Computed values

At the DFT-r2SCAN level, Ti2Si in #194 shows a 450 nm reflectance of 51 %, a 550 nm reflectance of 54 %, a 633 nm reflectance of 54 % and a 650 nm reflectance of 55 %. According to DFT-r2SCAN, MnCoRh2 in P4/mmm has a 450 nm reflectance of 56 %, a 550 nm reflectance of 60 %, a 633 nm reflectance of 62 % and a 650 nm reflectance of 62 %.